{"formula": "RbInAsH", "sg": "#186", "xc": "LDA", "volume of the conventional unit cell [Å³]": 197.6, "number of formula units Z": 2}